Computed values

When Ta$_{4}$AlC$_{2}$S (P-6m2) is calculated with r²SCAN, the formation energy relative to the convex hull is 124 meV/atom, the atomisation energy per atom is 7.37 eV/atom, the Fermi-level density of states is 0.25 per eV per atom, the unenhanced Sommerfeld coefficient γ is 4.72 mJ/(mol K²), the crystallographic density D$_{x}$ is 12 g/cc and the formation energy with SOC is -0.669 eV/atom. Experimentally, As (R-3m) has a heat capacity of 24.6 J/(mol K) (α-metallic). When gray arsenic (As) (R-3m) is calculated with r2SCAN+rVV10, the isochoric heat capacity C$_{V}$ at T = 50 K is 8.3 J/(mol K), the isochoric heat capacity C$_{V}$ at T = 100 K is 16.8 J/(mol K), the isochoric heat capacity C$_{V}$ at T = 200 K is 22.3 J/(mol K), the isochoric heat capacity C$_{V}$ at T = 298 K is 23.7 J/(mol K), the isochoric heat capacity C$_{V}$ at T = 600 K is 24.6 J/(mol K) and the isochoric heat capacity C$_{V}$ at T = 1000 K is 24.8 J/(mol K). We ran r2SCAN+U on Tl$_{5}$Pu$_{3}$O$_{12}$ (P-62m) and found that its formation energy relative to the convex hull is 210 meV/atom, its Fermi-level density of states is 0.05 per eV per atom, its unenhanced Sommerfeld coefficient γ is 2.2 mJ/(mol K²), its crystallographic density D$_{x}$ is 8.78 g/cc and its N(E$_{F}$) with SOC is 0.05 per eV per atom. We ran PBEsol+DMFT on Mg$_{2}$Ni$_{3}$As (R-3m) and found that its γ$_{el}$ is 10.170 mJ/(mol K²). When InGeIrO$_{6}$ (P-31c) is calculated with r²SCAN, the S$_{vib}$(50 K) is 9.0 J/(mol K), the S$_{vib}$(100 K) is 36.0 J/(mol K), the S$_{vib}$(200 K) is 99.9 J/(mol K), the S$_{vib}$(298 K) is 158.4 J/(mol K), the S$_{vib}$(600 K) is 290.7 J/(mol K) and the S$_{vib}$(1000 K) is 398.7 J/(mol K). When Fe2Co (C2/m) is calculated with r²SCAN, the formation energy relative to the convex hull is 32 meV/atom, the atomisation energy per atom is 4.82 eV/atom, the Fermi-level density of states is 0.34 per eV per atom, the unenhanced Sommerfeld coefficient γ is 2.43 mJ/(mol K²) and the crystallographic density D$_{x}$ is 8.23 g/cc. We ran PBEsol+DMFT on TiBiS$_{2}$ (P-6m2) and found that its γ$_{el}$ is 12.684 mJ/(mol K²). When ScTi4Co5 (P4/mmm) is calculated with r²SCAN, the formation energy relative to the convex hull is 2 meV/atom, the atomisation energy per atom is 5.04 eV/atom, the Fermi-level density of states is 0.51 per eV per atom, the unenhanced Sommerfeld coefficient γ is 12.0 mJ/(mol K²) and the crystallographic density D$_{x}$ is 6.40 g/cc. We ran r²SCAN on CaRhIn$_{6}$ (P4/mmm) and found that its formation energy relative to the convex hull is 55 meV/atom, its atomisation energy per atom is 3.10 eV/atom, its Fermi-level density of states is 0.31 per eV per atom, its unenhanced Sommerfeld coefficient γ is 5.76 mJ/(mol K²) and its crystallographic density D$_{x}$ is 6.92 g/cc. When ScNi2 (Fd-3m) (-2% uniaxial strain along [001]) is calculated with PBEsol+DMFT, the γ$_{el}$ is 4.779 mJ/(mol K²). We ran r²SCAN on LaZn$_{3}$ (Pmmn) and found that its formation energy relative to the convex hull is 41 meV/atom, its atomisation energy per atom is 2.43 eV/atom, its Fermi-level density of states is 0.63 per eV per atom, its unenhanced Sommerfeld coefficient γ is 5.96 mJ/(mol K²) and its crystallographic density D$_{x}$ is 6.70 g/cc. When CaIrInSn (Cmc2$_{1}$) is calculated with r²SCAN, the formation energy relative to the convex hull is 0.0 meV/atom, the atomisation energy per atom is 4.33 eV/atom, the Fermi-level density of states is 0.41 per eV per atom, the unenhanced Sommerfeld coefficient γ is 3.84 mJ/(mol K²), the crystallographic density D$_{x}$ is 8.67 g/cc and the formation energy with SOC is -0.600 eV/atom.